Computed values

compound & space group & method & unit cell volume [Å³] & number of atoms in the cell \\
\hline
MoCu & No. 123 & DFT (PBE) & 27.64 & 2 \\